H-type La$_2$Si$_2$O$_7$, $\mathrm{Al_{Si}}$ defect, crystallographic site 2i, (x, y, z) = (0.16, 0.19, 0.41) | hybrid DFT (HSE06) | (−/+) charge transition level above the VBM 1.01 eV | (−/+) charge transition level below the CBM 5.87 eV
C8H16Cl2O4Pu in P-1 | r2SCAN+rVV10 | energy above hull (E$_{hull}$) 180 meV atom⁻¹ | cohesive energy 4.36 eV per atom | theoretical density 2.56 g/cc | DFT+SOC formation energy -0.605 eV per atom